Crystal; Symmetry; Method; Result
NaTaN2; I-42d; HSE12s; "conventional cell volume 249.1 Å³; number of atoms in the cell 16"
CH3PCl3; P1; r2SCAN+D4; "conventional cell volume 327.5 Å³; number of formula units Z 2"
Ti3CoNi3Zn; Cm; MACE-MPA-0 (machine-learned potential); "conventional cell volume (Z = 2) 210.1 Å³; volume per atom 13.13 Å³"
Pm15YSe8O48; P1; r2SCAN; "conventional cell volume 931.7 Å³; number of atoms in the cell 72"
Ge3Si5; Cm; PBEsol; "conventional cell volume 335.2 Å³; number of atoms in the cell 16"
Pd6GeSi2; P-6; SevenNet-l3i5 (machine-learned potential); conventional cell volume (9 atoms) 133.8 Å³
MgZn2Se2Te; Cm; WC; "conventional cell volume (Z = 2) 305.6 Å³; volume per atom 25.47 Å³"
alpha-tellurium(IV) oxide; -; optB88-vdW; "conventional cell volume 183.7 Å³; number of formula units Z 4"
In3AlN3P; Cm; Hartree-Fock; "conventional cell volume 260.9 Å³; number of atoms in the cell 16; volume per atom 16.31 Å³"
CaCoH4; Cmcm; r2SCAN; conventional cell volume (24 atoms) 202.1 Å³
argentous fluoride (AgF); Pm-3m; PBE0; "conventional cell volume 27.28 Å³; number of formula units Z 1; volume per atom 13.64 Å³"
SnHgSe2; P-6m2; rVV10; "conventional cell volume (Z = 2) 285.4 Å³; volume per atom 35.68 Å³"